Computed values

According to r²SCAN+rVV10 with HSE06 band edges, a missing Nb atom in Cu$_6$NbTe$_8$V (P$\bar{4}$2m, No. 111) (in the growth that favours it most) (remark: further charges may be stable) has a defect formation energy of the +1 charge state for E$_F$ at the valence band edge of 1.40 eV, a defect formation energy of the 0 charge state for E$_F$ at the valence band edge of 1.67 eV, a defect formation energy of the -1 charge state for E$_F$ at the valence band edge of 2.29 eV, a defect formation energy of the -2 charge state for E$_F$ at the valence band edge of 3.28 eV and a defect formation energy of the -3 charge state for E$_F$ at the valence band edge of 5.25 eV.

At the r²SCAN with HSE06 band edges level, La on Ag's site in LaAgOTe (P4/nmm) (in the growth that favours it most) shows a defect formation energy of the -4 charge state for E$_F$ at the valence band edge of 11.89 eV.